Simulation summary

Within r2SCAN+rVV10, Ru$_{5}$W (space group P-62m) is found to have a volume of the conventional unit cell (Z = 1) of 82.60 Å³ and a volume per atom of 13.77 Å³.

AlRuMg (space group Pmmm) was studied in DFT-PBEsol, where its unit-cell volume (Z = 1) equals 54.20 Å³ and its volume per atom equals 18.07 Å³.

Fe$_{2}$LiSi (space group Fm-3m) was studied in DFT-HSE06 (remark: doubtful), where its unit cell volume (Z = 4) equals 199.7 Å³.

rock-salt SnSe (space group Fm-3m) was studied in r2SCAN+SOC, where its unit-cell volume (Z = 4) equals 218.3 Å³.

PbTl$_{9}$Au$_{19}$PdSb$_{4}$P$_{16}$ (space group Pm) was studied in DFT-r2SCAN, where its unit-cell volume (Z = 1) equals 1168 Å³ and its volume per atom equals 23.36 Å³.

Within r2SCAN+rVV10, alpha-As$_{2}$Se$_{3}$ is found to have a conventional cell volume of 523.0 Å³, a number of formula units Z of 4 and a volume per atom of 26.15 Å³.

Within DFT-r2SCAN, ScAsO$_{3}$ (space group Pnma) is found to have a unit-cell volume (20 atoms) of 238.4 Å³.

half-Heusler MnCoSb (space group F-43m) was studied in r2SCAN+rVV10, where its volume of the conventional unit cell equals 196.9 Å³ and its number of atoms in the cell equals 12.